Computed values

BaSrNiIr (space group R3m)
functional: r2SCAN+rVV10
bulk over shear modulus: 2.80
longitudinal sound speed: 2.52 km/s
transverse sound speed: 1.24 km/s
mean sound speed: 1.39 km/s
Debye temperature: 131 K
minimum lattice thermal conductivity: 0.28 W/(m K)

tetragonal Fe4RuMn5 (space group P4/mmm, #123)
functional: SevenNet-l3i5 (machine-learned potential)
remark: doubtful: it relaxed to a cell whose proportions differ from the given one's by over 8%
bulk modulus: 184 GPa

orthorhombic carnegieite AlNaSiO4
functional: r2SCAN
mean Bader basin volume (Na): 9.0 Å³
mean Bader basin volume (Al): 3.5 Å³
mean Bader basin volume (Si): 2.7 Å³
mean Bader basin volume (O): 19.0 Å³

orthorhombic In3S4 (space group Cmmm, #65)
functional: SCAN
remark: doubtful: it includes the strain energy of another functional's geometry
formation energy: -0.71 eV per atom

tetragonal Rh5Hf4Sc (space group P4/mmm, #123)
functional: r2SCAN
volume: 17.1 Å³ per atom

trigonal Hf3TeS5 (space group P31m, #157)
functional: r2SCAN+D3(BJ)
electron effective mass: 0.59 electron masses

tetragonal SnInMg (space group I4mm, #107)
functional: r2SCAN
absorption of a small sphere in water (400 to 700 nm): 4.5 μm²/μm³
absorption of a small sphere in water (700 to 1350 nm): 1.3 μm²/μm³

monoclinic WK3Br2Cl6 (space group C2/m, #12)
functional: r2SCAN+U+rVV10
sizes of spin moments (with spin-orbit coupling, W): 0.62 μB
net spin moment (with spin-orbit coupling): 0.95 μB per formula unit

tetragonal Ti5Si4 (space group P41212, #92)
functional: r2SCAN, harmonic
top of the phonon spectrum by r2SCAN: 469 cm⁻¹
lowest phonon among the waves that double the cell (negative if imaginary) by r2SCAN: 61 cm⁻¹
ratio of the lowest phonon gap's upper edge to its lower (1 if there is no gap) by r2SCAN: 1.04
harmonic heat capacity per volume at 298 K by r2SCAN: 2.334 MJ/(m³·K)

orthorhombic CoFeZr (space group Imma, #74)
functional: r2SCAN
formation energy: -0.21 eV per atom

orthorhombic Bi6Al2Ca5 (space group Pbam, #55)
functional: r2SCAN+rVV10
states at the Fermi level: 0.18 per eV per atom

KTlCu2Cl4 (space group I222)
functional: r2SCAN shifted to the HSE06 gap + SOC
refractive index at 589 nm (along a): 1.97
refractive index at 589 nm (along b): 1.99
refractive index at 589 nm (along c): 1.99

triclinic C28H18Cl6 (space group P-1, #2)
functional: r2SCAN + SOC
valence spin splitting: 0.00 meV
valence spin splitting coefficient α: 0.00 eV Å
conduction spin splitting: 0.00 meV
conduction spin splitting coefficient α: 0.00 eV Å

phosphorene/BiOBr van der Waals heterostructure
functional: r2SCAN+rVV10 with HSE06 band edges
electron barrier from the lower sheet into the upper: 1.004 eV

beta-ZrSi, uniaxial strain ε = -2% along [001]
functional: r2SCAN+D3(BJ)
theoretical band gap: 0.00 eV
observed: unstrained ZrSi (phase not stated): band gap 0 eV (metallic, no gap)

Lu2ZrIn (space group P4/mmm)
functional: HISS
lowest optical phonon at the zone centre (negative if imaginary): 85.22 cm⁻¹

monoclinic IrCuCa2O6 (space group C2/m, #12)
functional: r2SCAN+U
mean Bader basin volume (Ca): 11.7 Å³
mean Bader basin volume (Cu): 9.3 Å³
mean Bader basin volume (Ir): 10.5 Å³
mean Bader basin volume (O): 12.5 Å³

monoclinic BiCsO2(010) (space group C2/c, #15)
functional: r2SCAN+rVV10
surface energy: 0.25 J/m²

tetragonal PtNi3 (space group P4/mmm, #123)
functional: HSE06
theoretical band gap: 0.00 eV

hexagonal Co6LaGe4 (space group P-6m2, #187)
functional: r2SCAN
resistivity times mean free path along worst axis: 48.6 ×10⁻¹⁶ Ω m²

monoclinic VSrO3(010) (space group P21/m, #11), 4.0 Å thick
functional: r2SCAN+D3(BJ)-ATM
surface electron affinity: 1.91 eV

MgTiO3 (0001)–Cu (001) interface
functional: r2SCAN+rVV10
remark: this method failed a lab check: a work of adhesion's change between two substrates
work of separation: 0.92 J/m²
work of adhesion (at most twice the metal's surface energy): 0.92 J/m²
contact angle: 123 degrees

orthorhombic Ag3SeF2(011) (space group Immm, #71), outermost layer F, subsurface Ag
functional: r2SCAN
work function: 6.08 eV

triclinic TeSe (space group P1, #1)
functional: r2SCAN+rVV10
bulk modulus: 23 GPa